Computed values

BCN (#10); DFT-r2SCAN; formation enthalpy -0.7 eV atom⁻¹